Computed values

According to optB86b-vdW, monoclinic WTa₂Ti (space group #5) (remark: doubtful: it includes the strain energy of another functional's geometry) has a mixing enthalpy with respect to Immm TiW₃ and Immm TiTa₃ of -33.85 meV atom⁻¹.